Simulation summary

[r2SCAN+rVV10] rhombohedral NaSr3SbO6 (R-3c): volume = 14.4 Å³ per atom
[PET-OMAD-S (machine-learned potential)] hexagonal Rh2Ge (P-62m): elastic constant C44 = 85.97 GPa, Poisson's ratio (Hill average) = 0.376, longitudinal speed of sound in a polycrystal = 5.217 km/s, transverse speed of sound in a polycrystal = 2.328 km/s, elastic Debye temperature = 324.0 K
[HSE06+D3(BJ)] orthorhombic ZrMo2VS8 (Pmm2), Te substituting for S (next to 2 Mo and 1 V), 1 out of 16 (remark: doubtful: it includes the strain energy of another functional's geometry): substitution energy = 0.92 eV
[r2SCAN shifted to the HSE06 gap] rhombohedral Ba3PrRhO6 (R-3c): refractive index at long wavelengths = 2.12, electronic permittivity = 4.48, refractive index at 589 nm = 2.18, birefringence at long wavelengths = 0.113, birefringence at 589 nm = 0.130, Abbe number = 24
[r2SCAN] tetragonal Sc4TiN5 (I4/mmm): density = 4.52 g/cm³, energy above competing phases = 15 meV/atom, cohesive energy = 6.59 eV/atom, states at Fermi level = 0.15 per eV per atom
[r2SCAN] LaHfPt (P4/nmm): unscreened plasma energy of free electrons = 4.25 eV, least unscreened plasma energy over polarisations = 3.87 eV, lowest plasmon = 12.80 eV, sunlight absorbed by an opaque piece = 48 %, daylight through a 10 nm film = 27 %, width of hyperbolic range = 0.00 eV
[r2SCAN] cubic Ni21Sn2P6 (Fm-3m): volume = 11.5 Å³ per atom
[r2SCAN] Pb4Sn2Sb2O13 (Imm2): distance to the next valence band = 0.01 eV
[r2SCAN+rVV10] triclinic C14H13N3OS (P-1): shear modulus = 4.4 GPa, Young's modulus = 11.9 GPa, Poisson ratio = 0.34, density = 1.45 g/cm³, hydrostatic bulk modulus = 11.4 GPa, universal anisotropy index = 6.8
[r2SCAN] monoclinic Sr4Rh3C5 (C2/m): mean Bader basin volume (Sr) = 19.2 Å³, mean Bader basin volume (Rh) = 24.9 Å³, mean Bader basin volume (C) = 15.3 Å³
[PET-OMAD-S (machine-learned potential)] rhombohedral Ga4AlBN6 (R3), at p = 6 GPa (remark: without LO-TO splitting): highest zone-center phonon = 809 cm⁻¹
[r2SCAN+rVV10] LiInTeS (Cc): electrons per atom (filled shells, In 5s) = 1.0, band centre from the valence band top (filled shells, In 5s) = -5.88 eV, electrons per atom (filled shells, In 5p) = 1.6, electrons per atom (filled shells, Te 5s) = 1.7, band centre from the valence band top (filled shells, Te 5s) = -10.24 eV, electrons per atom (filled shells, Te 5p) = 4.6